Calculated properties

Formula, Space group, Case, Theory, Remark, Result, observed
monoclinic tristrontium uranate, P21/c, -, DFT (r2SCAN), -, energy above hull (E_hull) 6 meV atom⁻¹; atomization energy per atom 6.14 eV per atom; density 6.13 g/cm3; heat of formation with spin-orbit effects included -3.375 eV per atom, "Sr3UO6 (P21): formation enthalpy -3263.4 kJ/mol (298.15 K, weighted average of two sets of experiments, solution calorimetry)"
triclinic C7H8AuBrN2, P-1, -, hybrid DFT (HSE06), -, computed energy band gap 4.2 eV, -
triclinic SnPb3Cl4I4, P1, -, hybrid DFT (HSE06), doubtful: it includes the strain energy of another functional's geometry, mixing enthalpy with respect to C2/m PbClI and C2/m SnClI 1.408 meV atom⁻¹, -
orthorhombic Sr2MgBiP, Cmc21, electrons, HSE06 with spin–orbit coupling, -, thermopower at 900 K for a doping level of 1e+18 cm⁻³ -531 μV/K; thermopower at 900 K for a doping level of 1e+19 cm⁻³ -344 μV/K; thermopower at 900 K for a doping level of 1e+20 cm⁻³ -169 μV/K; thermopower at 900 K for a doping level of 1e+21 cm⁻³ -74 μV/K, -